- rhombohedral Tl₂Pb(SeO₄)₂ (R-3m): r²SCAN+rVV10 bulk modulus 47.2 GPa
- monoclinic MgSnSiO₅ (C2/c): DFT (r2SCAN) bulk modulus 91.5 GPa
- tetragonal MgWPt₆ (P4/mmm): DFT (r2SCAN) bulk modulus 241 GPa
- triclinic BaAg₂SiTeSe₃ (P1): r²SCAN+rVV10 bulk modulus 33.4 GPa
- cubic Ba₂BiInO₆ (Fm-3m): DFT (r2SCAN) bulk modulus 130 GPa
- La3ScMg4 (P4/mmm): DFT (r2SCAN) bulk modulus 35.0 GPa